Simulation summary

According to r²SCAN, W2Ni2BeB [Pmn21] has a unit cell volume of 126.8 Å³, a number of atoms in the cell of 12 and a volume per atom of 10.57 Å³.
At the PET-OMat-S (machine-learned potential) level, In2AlP3 [P3m1] shows a unit cell volume of 146.7 Å³ and a number of atoms in the cell of 6.
According to GGA-PBEsol, orthorhombic BiAlO3 [Pcca, orthorhombic] has a unit cell volume (Z = 4) of 264.7 Å³.
At the r²SCAN+rVV10 level, cubic NbMo3 [Fm-3m, cubic] shows a unit cell volume of 256.2 Å³, a number of atoms in the cell of 16 and a volume per atom of 16.01 Å³.